bromellite (beryllium oxide) / LDA / cell volume V (Z = 2) 26.60 Å³
cubic LaTiO3 (Pm-3m) / PBE / cell volume V 61.87 Å³ / number of atoms in the cell 5
Bi2Sb2S3Se3 (Pmc21) / SevenNet-0+D3(BJ) (machine-learned potential) / cell volume V 496.9 Å³ / number of formula units Z 2
GaHF4 (P21/c) / r2SCAN+rVV10 / cell volume V 606.0 Å³ / number of formula units Z 10 / volume per atom 10.10 Å³
ZrTa2N (P4/nmm) / r²SCAN / cell volume V 123.2 Å³ / number of atoms in the cell 8
Li4BaMgSi2 (Pmm2) / r²SCAN / cell volume V 168.8 Å³ / number of formula units Z 1 / volume per atom 21.10 Å³
Ra4Cu3TeO12 (R-3m) / r²SCAN / cell volume V (hexagonal axes) 849.6 Å³ / number of formula units Z 3
HfTiGe2Si2 (C2) / PBE / cell volume V (12 atoms) 193.9 Å³
Ga4NAs2Sb (I-42m) / LDA / cell volume V 320.0 Å³ / number of formula units Z 2
La2Zn2O5 (Pnma) / HSE06 / cell volume V 502.2 Å³ / number of atoms in the cell 36 / volume per atom 13.95 Å³
famatinite Cu3SbS4 (I-42m) / LDA / cell volume V (Z = 2) 298.0 Å³
lacunar spinel Mo4GaSe8 / PBEsol / cell volume V (52 atoms) 1037 Å³